We ran r²SCAN on tetragonal Ru2ZrIn (P4/mmm) and found that its quadrupole coupling size (Zr) is 1.63 MHz, its highest NQR line (Zr) is 0.489 MHz, its field gradient Vzz (In) is 5.39 ×10²¹ V/m², its field gradient's asymmetry (In) is 0.00, its quadrupole coupling size (In) is 101 MHz and its highest NQR line (In) is 16.8 MHz.
When trigonal MgGeSe2 (P-3m1) is calculated with PET-OMAD-S (machine-learned potential), the shear modulus (Hill average) is 31.65 GPa, the Young's modulus (Hill average) is 80.46 GPa, the elastic constant C11 is 92.55 GPa, the elastic constant C12 is 37.57 GPa, the elastic constant C13 is 39.50 GPa and the elastic constant C33 is 111.5 GPa.
When orthorhombic CsTmSiS4 (P212121) is calculated with r2SCAN+rVV10 and r2SCAN, the electron Frohlich coupling is 4.19, the electron polaron binding is 108 meV, the hole Frohlich coupling is 4.51, the hole polaron binding is 117 meV and the mean longitudinal polar phonon is 25 meV.
We ran PBEsol on the (110) face of cubic MgLa2Al (Fm-3m) (8.1 Å thick) and found that its work function is 3.3 eV.
We ran r²SCAN on the (101) face of tetragonal Ba5Sn3 (I4/mcm) (Ba-terminated, with Ba and Sn beneath) and found that its work function is 2.1 eV.
When a Zr-for-Hf substitution (Zr_Hf) (4-fold site) in trigonal Hf6PdAs2 (P31m) (sublattice concentration 1/18) is calculated with HSE06, the density of states within about 0.4 eV of the Fermi level is 0.443 states/eV per atom.
When rhombohedral Ca2BiSbO6 (R3) is calculated with r2SCAN+D4, the volume is 14 Å³ per atom.
We ran r2SCAN+rVV10 and HSE06 on IrF5 (C2/c) and found that its highest polar longitudinal frequency is 736 cm-1.
When trigonal LiZnAcF6 (P312) is calculated with r²SCAN, the hole mass (in the ab plane) is 14 m_e and the hole mass (along c) is 6.7 m_e.
We ran r2SCAN+U on Sr3Cr2HfO9 (C2) and found that its quadrupole coupling size (Hf) is 322 MHz and its highest NQR line (Hf) is 61.9 MHz.
We ran r2SCAN+U+rVV10 on Fr2VCl6 (I4/mmm) (at 300 K) and found that its cubic forces at classical thermal displacements percent of harmonic is 25, its four phonon percent of heat carrying phonons scattering is 17 and its tunnelling percent of conductivity is 8.
When Lu2WO6 (P2/c) is calculated with r²SCAN, the formation energy is -3.3 eV per atom.
When monoclinic GaAl3As3Sb (Cm) (-1% isotropic strain within the (100) plane) is calculated with HSE06 (remark: without LO-TO splitting), the highest zone-center phonon frequency is 368 cm⁻¹.
When monoclinic Cs2WBr4Cl2 (C2/m) is calculated with r2SCAN+U+rVV10, the net magnetic moment is 0.0 μB per atom.
We ran PET-OMat-S (machine-learned potential) on orthorhombic Ti4MnCr (Cmme) ((2,2) superlattice) and found that its shear modulus (Hill average) is 23.08 GPa, its Young's modulus (Hill average) is 65.21 GPa, its Poisson's ratio (Hill average) is 0.413, its longitudinal speed of sound in a polycrystal is 5.295 km/s, its transverse speed of sound in a polycrystal is 2.041 km/s and its elastic Debye temperature is 280.0 K.
When the (010) surface of Pd3In2As (Cmc21) (10.2 Å film) is calculated with PBEsol, the mean distance to the nearest neighbour is 2.545 Å, the distance between the film's outermost nuclei is 9.684 Å and the shortest distance between two atoms is 2.447 Å.
We ran r2SCAN+rVV10 on cubic HgS (Pm-3n) and found that its energy above hull is 168 meV/atom, its cohesive energy is 1.98 eV/atom, its density is 6.06 g/cm³ and its formation energy with spin-orbit coupling is -0.082 eV/atom. In the lab, HgS (P3121) shows a formation enthalpy of -58.2 kJ/mol (298 K, red form). In the lab, HgS (alpha, P3121) shows a density of 8.1 g/cm³ (298 K). In the lab, HgS (phase not stated) shows a cohesive energy of 398.3 kJ/mol (enthalpy of atomisation at 298.15 K).
When tetragonal Pt2AuHg3 (P4/mmm) (pressure: 3 GPa) is calculated with PBEsol, the lowest optical phonon at the zone centre (negative if imaginary) is 33.98 cm⁻¹.
We ran r²SCAN on triclinic Bi3IrO7 (P-1) and found that its elastic constant (C45) is -16.1 GPa, its elastic constant (C46) is -4.9 GPa and its elastic constant (C56) is 4.2 GPa.
We ran r²SCAN on CaPdPt2O6 (Cmmm) and found that its electronic permittivity is 8.98, its ionic permittivity is 3.93, its refractive index is 3.00, its birefringence is 0.219, its reflectance below the gap is 0.250 and its electronic polarisability is 20.5 Å³ per formula unit.
When tetragonal MoNi2Pt9 (P4/mmm) is calculated with r²SCAN, the calculated band gap with spin-orbit coupling is 0.00 eV.
We ran r²SCAN on the (02-21) face of rhombohedral Mn5Al8 and found that its surface energy is 1.5 J/m².
When Ca4InGe (C2/c) is calculated with r²SCAN, the colour CIELAB (L*) is 79, the colour CIELAB (a*) is 1, the colour CIELAB (b*) is 10 and the colour CIELAB (C*) is 10.
When hexagonal YNi3Ga2 (P6/mmm) is calculated with r²SCAN, the plasma frequency is 5.28 eV, the rms Fermi velocity is 5.65 ×10⁵ m/s, the resistivity times mean free path is 10.8 ×10⁻¹⁶ Ω m², the lowest plasma frequency is 3.62 eV, the highest plasma frequency is 7.57 eV and the resistivity times mean free path along best axis is 6.00 ×10⁻¹⁶ Ω m².
When a ScSb/ZnTe(110) Schottky contact is calculated with r2SCAN with HSE06 band edges (remark: this method failed its lab check), the electron barrier is 0.34 eV and the hole barrier is 1.62 eV.
When tetragonal La2PtCu3As4 (P-4m2) is calculated with r²SCAN, the interband ε2 (0.5 eV) is 44, the interband ε2 (0.75 eV) is 28, the interband ε2 (1 eV) is 17, the interband ε2 (1.25 eV) is 15, the interband ε2 (1.5 eV) is 18 and the interband ε2 (2 eV) is 21.
We ran r²SCAN on tetragonal La3Si6N11 (P4bm) and found that its largest Pockels coefficient is 2.25 pm/V, its largest n3r is 25.5 pm/V and its largest n3r over the permittivity along the field is 1.99 pm/V.
We ran r2SCAN shifted to the HSE06 gap on orthorhombic SrNdAl3O7 (Cmm2) and found that its refractive index at long wavelengths is 1.72, its electronic permittivity is 2.96, its refractive index at 589 nm is 1.74, its birefringence at long wavelengths is 0.034, its birefringence at 589 nm is 0.035 and its Abbe number is 55.
When monoclinic Ga2Te2Se (Cc) is calculated with r2SCAN+rVV10 and r2SCAN, the largest longitudinal e is 0.27 C/m², the largest longitudinal d is 4.9 pC/N, the largest shear d is 8.2 pC/N, the size of hydrostatic d is 4.4 pC/N, the largest longitudinal g is 40.9 mV m/N and the largest thickness coupling k2 is 0.8 %.
When C15H8BrNS2 (P-1) is calculated with r2SCAN+rVV10, the energy above hull is 254 meV/atom, the cohesive energy is 5.36 eV/atom and the density is 1.82 g/cm³.
When chalcopyrite CuAlS2 (I-42d) is calculated with HSE06, the calculated band gap is 3.1 eV. Measurements on CuAlS2 (I-42d) find a band gap of 3.4 eV.
When Fm-3m LiI(111) on P63/mmc Li3P(10-10), fit 4 is calculated with r2SCAN+rVV10, the work of separation is 0.581 J/m², the shortest distance across is 2.47 Å and the interface dipole is 0.438 eV.